| compound | symmetry | case | measured | theory | remark | result |
|---|---|---|---|---|---|---|
| lithium lanthanum silicide (Li2La2Si3) | Cmcm, No. 63 | free carriers (electrons) | - | r²SCAN with spin–orbit coupling | The undoped crystal's own electrons and holes change the coefficient by 10 μV/K or more up to 10²⁰ per cm³ at 300 K, up to 10²¹ at 600 K and up to 10²¹ at 900 K, and the second set's often at heavier doping and lower temperature too. Those values hang on the overlap, and on giving electrons and holes the same relaxation time. r2SCAN can close a real gap. HSE06 gives these bands no gap | highest power factor over relaxation time (300 K) 7.5 ×10¹⁰ W/(m K² s); highest power factor over relaxation time (600 K) 12 ×10¹⁰ W/(m K² s); highest power factor over relaxation time (900 K) 9.9 ×10¹⁰ W/(m K² s) |
| platinum cadmium arsenide (Pt5CdAs) | P4/mmm, No. 123 | - | - | DFT-r2SCAN | - | elastic constant (C11) 271 GPa; elastic constant (C12) 195 GPa; elastic constant (C13) 159 GPa; elastic constant (C33) 277 GPa; elastic constant (C44) 65.7 GPa; elastic constant (C66) 102 GPa |
| ordered Ba1.875Sr0.125MnI6 | P1, No. 1 | - | - | r²SCAN+U+rVV10 | the magnetic order is undecided | largest atomic moment 4.61 μB; magnetisation 0.04 T; lead of parallel spins over the best other order -1 meV per magnetic atom |
| a-SrTiO (atomic ratio Sr:Ti:O = 20:20:60) | - | carbon interstitial (C_i), mean over sites, Fermi level at the valence band's top, against graphite | - | DFT-r2SCAN | the same calculation in HSE06 failed its lab check; a learned potential made the glass | formation energy (charge +4) -5.75 eV; formation energy (charge +3) -3.19 eV; formation energy (charge +2) -1.90 eV; formation energy (charge +1) 1.03 eV; formation energy (charge 0) 3.59 eV; formation energy (charge -1) 6.52 eV |
| HfNbO4 | I-4m2 | - | - | MACE-MPA-0 (machine-learned potential) | without LO-TO splitting | top optical phonon 451 cm-1 |
| chalcopyrite AgAlTe2(110)/cubic InAs(110) stack | - | - | - | r²SCAN+rVV10 | - | work of separation 1.04 J/m²; shortest distance across 2.45 Å; interface dipole 0.12 eV |
| Zr2Pd2GaBi | I-42d | (101) surface, ending in Pd over ZrBi, Pd and ZrGa and, on the other side, ending in ZrBi over Pd and ZrGa | - | DFT-r2SCAN | - | mean surface energy 1.48 J/m²; mean tensile surface stress averaged over directions 1.9 N/m |
| silver manganese tin sulfide (Ag2MnSnS4) | I-4, No. 82 | - | - | DFT-r2SCAN | - | distance to the next valence band of its spin 0.00 eV |
| lithium neptunium bromide (LiNpBr5) | C2/c, No. 15 | 237Np Mössbauer spectroscopy | - | DFT-r2SCAN | - | isomer shift against NpAl2 (Np) 0.00 mm/s |
| CuMoO4 | Cmcm | - | CuMoO4 (γ, P-1): bulk modulus 68 GPa (powder, third-order Birch-Murnaghan fit, B0' = 3.1, high-pressure XRD) | r²SCAN+U+rVV10 | - | bulk modulus 80 GPa |
| calcium ruthenium iridium silicide (Ca2RuIr3Si4) | P-4m2, No. 115 | - | - | DFT-r2SCAN | - | reflectance (450 nm) 50 %; reflectance (550 nm) 53 %; reflectance (633 nm) 55 %; reflectance (650 nm) 55 % |
| Cs3UF6 | C2/m | - | - | r²SCAN+U | - | theoretical least direct gap 0.65 eV; theoretical band gap with spin-orbit coupling 0.39 eV |
| Sr6YMn(BO3)6 | P-1 | - | - | r²SCAN+U | - | effective density of valence states at 300 K 4e+20 per cm³; distance to the next valence band of its spin 0.75 eV; distance to the valence top of the other spin 0.78 eV |
| silver copper tantalum selenide (AgCu2TaSe4) | P-42m, No. 111 | copper-on-tantalum antisite defect (Cu_Ta) | - | r²SCAN+rVV10 with HSE06 band edges | - | unpaired electrons (charge +1) 1; unpaired electrons (charge 0) 2; unpaired electrons (charge -1) 3; unpaired electrons (charge -2) 2; unpaired electrons (charge -3) 1 |
| hafnium titanium nitride (Hf2Ti5N7) | R-3m, No. 166 | lead dopant on a titanium site (Pb_Ti) (site 3 of 3), 6.67% Pb | - | DFT-r2SCAN | - | lattice constant a 3.110 Å; lattice constant c 52.60 Å; mean distance from the doped site to its 6 nearest neighbours 2.380 Å; change in volume per atom 3.784 % |
| DyMnO3 | Pnma | at 600 K | - | r²SCAN+U | - | lattice thermal conductivity (a) 2.7 W/(m K); lattice thermal conductivity (b) 3.5 W/(m K); lattice thermal conductivity (c) 2.9 W/(m K) |
| LaNi2Ga5 | Immm | - | - | DFT-r2SCAN | - | width of hyperbolic range 0.00 eV; mean interband ε2 from 800 to 2500 nm 32 |
| HfTi2Ga intermetallic | P4/mmm, No. 123 | - | - | DFT-r2SCAN | - | plasma frequency 2.96 eV; rms Fermi velocity 2.84 ×10⁵ m/s; resistivity times mean free path 16.8 ×10⁻¹⁶ Ω m²; lowest plasma frequency 2.67 eV; highest plasma frequency 3.46 eV; resistivity times mean free path along best axis 12.3 ×10⁻¹⁶ Ω m² |
| actinium protactinium sulfide (AcPaS4) | P4/mmm, No. 123 | at 600 K | - | r²SCAN+rVV10 | - | lattice thermal conductivity within one 100 nm grain (a) 2.2 W/(m K); lattice thermal conductivity within one 100 nm grain (b) 2.2 W/(m K); lattice thermal conductivity within one 100 nm grain (c) 1.3 W/(m K) |
| manganese telluride (MnTe5) | Cmmm, No. 65 | - | - | r²SCAN+rVV10 | elastically unstable | elastic constant (C44) -1.8 GPa; elastic constant (C55) 9.0 GPa; elastic constant (C66) 22.0 GPa |
| TiPt8 | I4/mmm | neutral Pt vacancy, site 8h at 0.34 0.34 0, Pt-rich | - | DFT-r2SCAN | - | unrelaxed formation energy 1.33 eV; change of net moment 0.0 μB |
| Br1 Cl3 H2 Sc2 | P3m1, No. 156 | - | - | r²SCAN+rVV10 | - | mean Bader basin volume (Sc) 9.5 Å³; mean Bader basin volume (H) 6.2 Å³; mean Bader basin volume (Br) 29.1 Å³; mean Bader basin volume (Cl) 26.2 Å³ |
| ordered ZnSn0.5Si0.5As2 | I-4, No. 82 | nickel dopant on a tin site (Ni_Sn) | - | r²SCAN with HSE06 band edges | further charges may be stable | zero phonon line (hole capture at charge -2) 0.94 eV; relaxation energy (hole capture at charge -2) 0.10 eV; mean phonon energy (hole capture at charge -2) 23 meV; lower bound on the Huang Rhys factor (hole capture at charge -2) 4.4; classical barrier to nonradiative capture (hole capture at charge -2) 1.70 eV; emission peak if radiative (hole capture at charge -2) 0.83 eV |
| Y6Ru5Rh intermetallic | Immm, No. 71 | - | - | DFT-r2SCAN | - | colour CIELAB (L*) 72; colour CIELAB (a*) 3; colour CIELAB (b*) 9; colour CIELAB (C*) 10 |
| scheelite HfGeO4 | - | at 300 K | - | DFT-r2SCAN | - | cubic forces at classical thermal displacements percent of harmonic 12; four phonon percent of heat carrying phonons scattering 2; tunnelling percent of conductivity 3 |
| ordered Hf0.5Ti0.5O2 | P-1, No. 2 | scandium interstitial (Sc_i) | - | the study of a defect (r²SCAN, against HSE06's band edges) | - | defect's formation energy in mid-gap, under the growth that favours it 0.10 eV; interstitial's formation energy in mid-gap, from its element -3.57 eV |
| ordered Sr0.5Ca0.5N | C2/m, No. 12 | - | - | DFT-r2SCAN | - | electrons per atom (filled shells, N 2p) 4.3; band centre from the valence band top (filled shells, N 2p) -2.39 eV |
| Hg3TeSe2 | Cc | - | - | HSE06 with spin–orbit coupling | - | undoped Seebeck coefficient (third, 300 K) -76 μV/K; undoped Seebeck coefficient (third, 600 K) -67 μV/K; undoped Seebeck coefficient (third, 900 K) -61 μV/K |
| SrSn intermetallic | Cmcm, No. 63 | - | - | AM05 | - | density of states within about 0.2 eV of the Fermi level 0.497 states/eV per atom; mean Fermi velocity 4.106 10⁵ m/s |
| SrAuScTe3 | Cmcm | - | - | r²SCAN+rVV10 shifted to the HSE06 gap | - | refractive index at 589 nm (along a) 3.73; refractive index at 589 nm (along b) 3.73; refractive index at 589 nm (along c) 4.54 |
| Pt2AuZn4 intermetallic | Cmmm, No. 65 | - | - | DFT-r2SCAN | - | theoretical band gap 0.00 eV |
| Ca3HfPt4 intermetallic | P4/mmm, No. 123 | - | - | DFT-r2SCAN | - | mean Bader charge (Ca) 1.37 e; mean Bader charge (Hf) 1.89 e; mean Bader charge (Pt) -1.50 e |